DFT results

Calculations on AuRhNbTi (space group #99) with r²SCAN yield a ⟨q_Bader⟩(Ti) of 1.34 e, a ⟨q_Bader⟩(Nb) of 0.99 e, a ⟨q_Bader⟩(Rh) of -1.26 e and a ⟨q_Bader⟩(Au) of -1.07 e.
With r²SCAN, we obtain for Sc4SiSe3 (space group #13) a ⟨q_Bader⟩(Sc) of 1.61 e, a ⟨q_Bader⟩(Si) of -2.04 e and a ⟨q_Bader⟩(Se) of -1.46 e.